| Crystal | Symmetry | Theory | Result |
|---|---|---|---|
| WSe2 | P6_3mc, no. 186 | r2SCAN+rVV10 and r2SCAN | Fröhlich α (electrons) 0.014; electron-polaron binding energy Eb 0.42 meV; effective mass of the electron polaron 0.55 m_0; Fröhlich coupling constant α for holes 0.017; hole polaron stabilization energy 0.52 meV; polaron-renormalised hole mass 0.84 m_0 |
| CoAuS2 | R-3m, no. 166 | r²SCAN | Fröhlich α (electrons) 0.013; electron-polaron binding energy Eb 0.30 meV; effective mass of the electron polaron 0.52 m_0; Fröhlich coupling constant α for holes 0.018; hole polaron stabilization energy 0.41 meV; polaron-renormalised hole mass 1.1 m_0 |
| chalcopyrite ZnSnP2 | I-42d, no. 122 | r²SCAN | Fröhlich α (electrons) 0.095; electron-polaron binding energy Eb 4.0 meV; effective mass of the electron polaron 0.10 m_0; Fröhlich coupling constant α for holes 0.201; hole polaron stabilization energy 8.4 meV; polaron-renormalised hole mass 0.48 m_0 |
| Sr4Ta2O9 | P6_3/m, no. 176 | r²SCAN | Fröhlich α (electrons) 4.51; electron-polaron binding energy Eb 218 meV; effective longitudinal optical phonon frequency 46 meV |
| beta-K2Hg3Ge2S8 | - | r2SCAN+rVV10 and r2SCAN | Fröhlich α (electrons) 1.59; electron-polaron binding energy Eb 36 meV; effective mass of the electron polaron 0.52 m_0; Fröhlich coupling constant α for holes 2.21; hole polaron stabilization energy 50 meV; polaron-renormalised hole mass 1.2 m_0 |
| Ba2ScAlS5 | Cmc21 | r2SCAN+rVV10 and r2SCAN | Fröhlich α (electrons) 1.92; electron-polaron binding energy Eb 65 meV; effective mass of the electron polaron 0.87 m_0; Fröhlich coupling constant α for holes 3.09; hole polaron stabilization energy 109 meV; polaron-renormalised hole mass 4.3 m_0 |
| K2P3 | Fmmm, no. 69 | r2SCAN+rVV10 and r2SCAN | Fröhlich α (electrons) 1.63; electron-polaron binding energy Eb 36 meV; effective mass of the electron polaron 0.84 m_0; Fröhlich coupling constant α for holes 1.68; hole polaron stabilization energy 37 meV; polaron-renormalised hole mass 0.98 m_0 |
| ZrTi2O6 | P1, no. 1 | r²SCAN | Fröhlich α (electrons) 6.73; Fröhlich coupling constant α for holes 3.69; hole polaron stabilization energy 330 meV; effective longitudinal optical phonon frequency 85 meV |
| CaSn(SO4)3 | R3c, no. 161 | r²SCAN | Fröhlich α (electrons) 3.07; electron-polaron binding energy Eb 166 meV; effective mass of the electron polaron 0.88 m_0; Fröhlich coupling constant α for holes 13.2; effective longitudinal optical phonon frequency 52 meV |
| Na2MgSi5O12 | P2/c, no. 13 | r²SCAN | Fröhlich α (electrons) 1.98; electron-polaron binding energy Eb 175 meV; effective mass of the electron polaron 0.65 m_0; effective longitudinal optical phonon frequency 86 meV |
| BaSr3Sb2O | I4mm | r2SCAN+rVV10 and r2SCAN | Fröhlich α (electrons) 0.960; electron-polaron binding energy Eb 23 meV; effective mass of the electron polaron 0.28 m_0; Fröhlich coupling constant α for holes 1.29; hole polaron stabilization energy 32 meV |
| BaSc2O(BO3)2 | R32, no. 155 | r²SCAN | Fröhlich α (electrons) 3.05; electron-polaron binding energy Eb 180 meV; effective mass of the electron polaron 1.2 m_0; Fröhlich coupling constant α for holes 7.11; effective longitudinal optical phonon frequency 57 meV |
| HgZn3Te4 | Pmn21 | r2SCAN+rVV10 and r2SCAN | Fröhlich α (electrons) 0.278; electron-polaron binding energy Eb 5.1 meV; effective mass of the electron polaron 0.094 m_0; Fröhlich coupling constant α for holes 0.604; hole polaron stabilization energy 11 meV; effective longitudinal optical phonon frequency 18 meV |
| HfZrO4 | P-1, no. 2 | r²SCAN | Fröhlich α (electrons) 2.90; electron-polaron binding energy Eb 246 meV; effective mass of the electron polaron 3.7 m_0; effective longitudinal optical phonon frequency 82 meV |
| BiCdSe2I | C2/m | r2SCAN+rVV10 and r2SCAN | Fröhlich α (electrons) 1.28; electron-polaron binding energy Eb 21 meV; effective mass of the electron polaron 0.37 m_0; Fröhlich coupling constant α for holes 2.01; hole polaron stabilization energy 33 meV; polaron-renormalised hole mass 1.2 m_0 |
| half-Heusler ZrIrAs | F-43m | r²SCAN | Fröhlich α (electrons) 0.114; electron-polaron binding energy Eb 3.1 meV; effective mass of the electron polaron 0.11 m_0; Fröhlich coupling constant α for holes 0.248; hole polaron stabilization energy 6.7 meV; polaron-renormalised hole mass 0.52 m_0 |
| CsLaS2 | R-3m | r2SCAN+rVV10 and r2SCAN | Fröhlich α (electrons) 2.26; electron-polaron binding energy Eb 75 meV; effective mass of the electron polaron 0.93 m_0; effective longitudinal optical phonon frequency 32 meV |
| SrMg5Sb4 | P-3m1 | r2SCAN+rVV10 and r2SCAN | Fröhlich α (electrons) 0.887; electron-polaron binding energy Eb 22 meV; Fröhlich coupling constant α for holes 0.758; hole polaron stabilization energy 18 meV; polaron-renormalised hole mass 0.30 m_0; effective longitudinal optical phonon frequency 24 meV |
| GeBr2F10 | P2_1/c, no. 14 | r2SCAN+rVV10 and r2SCAN | Fröhlich α (electrons) 5.96; effective longitudinal optical phonon frequency 48 meV |
| BaAl2Si2O8 | P-3 | r²SCAN | Fröhlich α (electrons) 3.56; electron-polaron binding energy Eb 172 meV; effective mass of the electron polaron 1.1 m_0; Fröhlich coupling constant α for holes 11.8; effective longitudinal optical phonon frequency 46 meV |
| BaAg2ZrS4 | I222, no. 23 | r2SCAN+rVV10 and r2SCAN | Fröhlich α (electrons) 1.64; electron-polaron binding energy Eb 39 meV; effective mass of the electron polaron 0.96 m_0; Fröhlich coupling constant α for holes 1.24; hole polaron stabilization energy 29 meV; polaron-renormalised hole mass 0.51 m_0 |
| CdZnSeS | P3m1 | r²SCAN | Fröhlich α (electrons) 0.487; electron-polaron binding energy Eb 16 meV; effective mass of the electron polaron 0.16 m_0; Fröhlich coupling constant α for holes 1.15; hole polaron stabilization energy 38 meV; polaron-renormalised hole mass 1.2 m_0 |
| Sr3AlO4F | I4/mcm, no. 140 | r²SCAN | Fröhlich α (electrons) 2.85; electron-polaron binding energy Eb 145 meV; effective mass of the electron polaron 0.76 m_0; Fröhlich coupling constant α for holes 6.65; effective longitudinal optical phonon frequency 49 meV |
| PbZrO3 | R-3, no. 148 | r2SCAN+rVV10 and r2SCAN | Fröhlich α (electrons) 2.31; electron-polaron binding energy Eb 159 meV; effective mass of the electron polaron 1.7 m_0; Fröhlich coupling constant α for holes 2.17; hole polaron stabilization energy 148 meV; polaron-renormalised hole mass 1.4 m_0 |